Computed values

N2 Sc1 Zr1 (#166) by r²SCAN => volume 11.7 Å³ per atom
Mg1 O3 Zn2 (#139), under biaxial strain of +0.8% in the (001) plane by PET-MAD-S 1.6 (machine-learned potential) => energy relative to the unstrained cell 1.012 meV/atom, mean in-plane stress, positive in tension 2.071 GPa
Ge3 Sn1 Sr3 (#63) by r²SCAN => electrons per atom (filled shells, Sn 5s) 1.6, band centre from the Fermi level (filled shells, Sn 5s) -7.15 eV, electrons per atom (filled shells, Sn 5p) 3.0, band centre from the Fermi level (filled shells, Sn 5p) -2.47 eV, electrons per atom (filled shells, Ge 4s) 1.6, band centre from the Fermi level (filled shells, Ge 4s) -8.26 eV
Ba2 Bi2 P1 Sc2 (#139) by r2SCAN+rVV10 => resistivity times mean free path along worst axis 58.5 ×10⁻¹⁶ Ω m²